{"formula": "LiGdP4O12", "sg": "#15", "xc": "r2SCAN meta-GGA", "mean Bader charge on lithium atoms [e]": 0.91, "mean Bader charge on gadolinium atoms [e]": 2.36, "mean Bader charge on phosphorus atoms [e]": 3.89, "mean Bader charge on oxygen atoms [e]": -1.57}
{"formula": "CaCl2·2H2O", "sg": "#60", "xc": "r²SCAN+rVV10", "E_f [eV per atom]": -1.67, "measured": "formation enthalpy -335.5 kcal/mol for CaCl2(H2O)2 (single crystal, 298 K)"}
{"formula": "Sr3MgPtO6", "sg": "#167", "case": "Li replacing Sr (LiSr), at the chemical potential limit most favorable to the defect", "xc": "r²SCAN with HSE06 band edges", "remark": "further charges may be stable", "midgap formation energy [eV]": 0.28}
{"formula": "ThPtSn", "sg": "#216", "xc": "r2SCAN meta-GGA", "Pugh's ductility index (B/G)": 2.55, "longitudinal acoustic velocity [km s⁻¹]": 3.93, "vt [km s⁻¹]": 1.99, "average elastic wave velocity vm [km s⁻¹]": 2.23, "Debye temperature [K]": 224, "minimum lattice thermal conductivity [W/m·K]": 0.50}
{"formula": "Ir2PdGe", "sg": "P4/mbm", "xc": "r2SCAN meta-GGA", "magnetic moment [Bohr magnetons per atom]": 0.00}
{"formula": "Ti2VC3", "sg": "#62", "xc": "r2SCAN meta-GGA", "γ (most stable face and termination, C-rich limit) [J m-2]": 1.50, "electron work function for the energetically most favorable surface orientation and termination in the carbon-rich limit [eV]": 4.08}
{"formula": "RbCuFe2Br8", "sg": "#12", "xc": "r²SCAN+U+rVV10 shifted to the HSE06 gap", "zero-frequency electronic refractive index": 2.13, "high-frequency relative permittivity": 4.55, "refractive index at a wavelength of 589 nm": 2.83, "optical birefringence (λ → ∞)": 0.175, "Δn(589 nm)": 1.166, "E_onset (direct absorption, α = 1/μm) [eV]": 1.84}
{"formula": "Y2CuAg", "sg": "P4/mmm", "xc": "r2SCAN meta-GGA", "interband contribution to ε2 at 3 eV": 5.7, "interband contribution to ε2 at 5 eV": 6.6}
{"formula": "ordered Hg0.5Zn0.5S", "case": "film with its surfaces parallel to the (11-20) planes, thickness: approx. 8 Å, indexing: ordered cell, substitution: Te for outermost S", "xc": "HSE06 hybrid DFT", "EA [eV]": 3.60}
{"formula": "BaLaMgNbO6", "sg": "#216", "xc": "r²SCAN with spin–orbit coupling", "spin splitting of the valence band [meV]": 0.00, "spin splitting of the conduction band [meV]": 0.00, "SOC-induced spin-splitting parameter α (conduction band) [eV Å]": 0.06}
{"formula": "MgZnTe2", "sg": "Pmn21", "xc": "r²SCAN+rVV10", "bulk modulus B [GPa]": 45}
{"formula": "Pt3TeS5", "case": "neutral S vacancy (site 5 of 5) in a sheet, 27-atom cell", "xc": "GFN1-xTB (tight binding)", "calculated maximum bandgap in the neighbourhood of the Fermi energy [eV]": 0.320, "calculated gap between the highest occupied and lowest unoccupied levels [eV]": 0.320}
{"formula": "ZnSnP2", "sg": "R-3m", "case": "(0001) surface", "xc": "r²SCAN+rVV10", "surface energy γ [J m-2]": 0.42}
{"formula": "VNi2 contact on cadmium selenide (10-10)", "xc": "r²SCAN with HSE06 band edges", "remark": "this method failed its lab check", "n-type barrier height [eV]": -0.29, "p-type barrier height [eV]": 1.71}
{"formula": "Lu3Co11B4", "sg": "#191", "xc": "r2SCAN meta-GGA", "mean Lu Bader volume [Å^3]": 13.3, "mean Co Bader volume [Å^3]": 12.2, "mean B Bader volume [Å^3]": 8.2}
{"formula": "TeO2", "sg": "#15", "case": "Al replacing Te (AlTe)", "xc": "r²SCAN+rVV10 with HSE06 band edges", "remark": "further charges may be stable", "ZPL energy for electron capture by the 0 charge state [eV]": 3.43, "Franck–Condon relaxation energy on electron trapping by the 0 charge state [eV]": 1.48, "average phonon energy ⟨ħω⟩ for electron trapping at a defect of charge 0 [meV]": 60, "lower-bound Huang-Rhys factor for capture of an electron by the defect with charge 0": 24.5, "classical ΔEb for nonradiative electron capture at charge 0 [eV]": 0.64, "PL peak position for radiative electron capture by the 0 charge state [eV]": 1.95}
{"formula": "YNi5Si3", "sg": "#62", "xc": "r2SCAN meta-GGA", "(ρλ)_max (worst transport axis) [×10⁻¹⁶ Ω m²]": 38.0}
{"formula": "R-3c Al2O3(01-12) on Pnma NiSi(001)", "xc": "r²SCAN+rVV10", "remark": "this method missed its lab check", "bulk-crystal DC dielectric constant of the film material in the thickness direction": 9.78, "bulk electronic dielectric constant of the film material normal to the interface": 3.11}
{"formula": "Ca2Rh3IrGe4", "sg": "P-4m2", "xc": "r2SCAN meta-GGA", "calculated band gap with SOC [eV]": 0.00}
{"formula": "Y4In2O", "sg": "I4/mmm", "case": "(103) surface, ending in YO over In", "xc": "r2SCAN meta-GGA", "work function [eV]": 3.06}
{"formula": "Nb4As3", "sg": "#63", "case": "(010) slab", "xc": "r2SCAN meta-GGA", "surface energy γ [J m-2]": 1.35}
{"formula": "CaLaAl", "sg": "#166", "xc": "r2SCAN meta-GGA", "interband contribution to ε2 at 0.5 eV": 26, "interband contribution to ε2 at 0.75 eV": 27, "interband contribution to ε2 at 1 eV": 30, "interband contribution to ε2 at 1.25 eV": 34, "interband contribution to ε2 at 1.5 eV": 31, "interband contribution to ε2 at 2 eV": 25}
{"formula": "Be2Sn2As3P", "sg": "#5", "xc": "r²SCAN's bands fitted to HSE06's (with spin-orbit coupling)", "band gap used in the calculation (HSE06 with spin-orbit coupling) [eV]": 1.24}
{"formula": "NbCuNi6", "sg": "Cmmm", "case": "-2% biaxial strain in the (001) plane", "xc": "vdW-DF2", "density of states N(E) averaged over approximately EF ± 0.2 eV [states/eV per atom]": 0.917}